We ran r2SCAN with HSE06 band edges on interstitial Al in C (Fd-3m) (in the growth that favours it most) and found that its formation energy with Fermi level at valence band top (charge +3) is 13.62 eV, its formation energy with Fermi level at valence band top (charge +2) is 14.29 eV and its formation energy with Fermi level at valence band top (charge +1) is 15.91 eV.
We ran r2SCAN+rVV10 with HSE06 band edges on Te_I in lead bromide iodide (Pnma, #62) (in the growth that favours it most) (remark: further charges may be stable) and found that its formation energy with Fermi level at valence band top (charge +3) is -1.44 eV, its formation energy with Fermi level at valence band top (charge +2) is -0.12 eV, its formation energy with Fermi level at valence band top (charge +1) is 0.45 eV, its formation energy with Fermi level at valence band top (charge 0) is 1.36 eV and its formation energy with Fermi level at valence band top (charge -1) is 2.48 eV.
We ran r2SCAN with HSE06 band edges on Cr on Al's site in SrAl2O4 (P63) (site 6c at 0.02 0.34 0.31, in the growth that favours it most) and found that its formation energy with Fermi level at valence band top (charge +3) is -3.66 eV, its formation energy with Fermi level at valence band top (charge +2) is -3.28 eV, its formation energy with Fermi level at valence band top (charge +1) is -1.82 eV, its formation energy with Fermi level at valence band top (charge 0) is 1.72 eV, its formation energy with Fermi level at valence band top (charge -1) is 6.56 eV and its formation energy with Fermi level at valence band top (charge -2) is 12.10 eV.
When interstitial Ag in AgTaO3 (R-3c) (in equilibrium with the phases into which the crystal would decompose) is calculated with r2SCAN with HSE06 band edges, the formation energy with Fermi level at valence band top (charge +1) is 1.66 eV and the formation energy with Fermi level at valence band top (charge -1) is 8.41 eV.
We ran r2SCAN with HSE06 band edges on Ga_Si in MgSi2B12 (Pnma, #62) (site 4c at 0.08 0.25 0.87, in the growth that favours it most) and found that its formation energy with Fermi level at valence band top (charge +1) is 1.76 eV, its formation energy with Fermi level at valence band top (charge 0) is 1.49 eV and its formation energy with Fermi level at valence band top (charge -1) is 2.66 eV.
We ran r2SCAN with HSE06 band edges on Co_V in V2O11Se2 (C2/c, #15) (in equilibrium with the phases into which the crystal would decompose) and found that its formation energy with Fermi level at valence band top (charge +4) is -2.06 eV, its formation energy with Fermi level at valence band top (charge +3) is -1.73 eV, its formation energy with Fermi level at valence band top (charge +1) is -0.49 eV, its formation energy with Fermi level at valence band top (charge 0) is 1.36 eV, its formation energy with Fermi level at valence band top (charge -1) is 3.55 eV and its formation energy with Fermi level at valence band top (charge -2) is 8.05 eV.
We ran r2SCAN with HSE06 band edges on H_i in monoclinic dysprosium(III) oxide (C2/m, #12) (in the growth that favours it most) and found that its formation energy with Fermi level at valence band top (charge +1) is -1.53 eV and its formation energy with Fermi level at valence band top (charge -1) is 5.16 eV.
When Se_S in Ga2Cu2Se3S (C2, #5) (in the growth that favours it most) is calculated with r2SCAN with HSE06 band edges, the formation energy with Fermi level at valence band top (charge 0) is -0.03 eV.